Li7SbO6 (space group R3), at 300 K / DFT-r2SCAN / lattice thermal conductivity: 4.9 W/(m K) / isotopically pure lattice thermal conductivity: 5.0 W/(m K) / lattice thermal conductivity in 100 nm grains: 3.7 W/(m K) / lattice thermal diffusivity: 1.5 mm²/s / isochoric heat capacity: 3.22 MJ/(m³ K) / heat capacity weighted anharmonic linewidth percent of frequency: 3.6
BaZr4(PO4)6 (space group R-3), at 300 K / DFT-r2SCAN / lattice thermal conductivity (a): 1.1 W/(m K) / lattice thermal conductivity (b): 1.1 W/(m K) / lattice thermal conductivity (c): 1.2 W/(m K)